{"formula": "double perovskite Sr₂CdWO₆(001)", "sg": "#14", "case": "terminated by a half-occupied layer of Sr, with O beneath", "xc": "r²SCAN", "surface energy [J/m2]": 1.27}
{"formula": "B2 ScAg(111)", "xc": "r²SCAN", "surface energy [J/m2]": 1.35}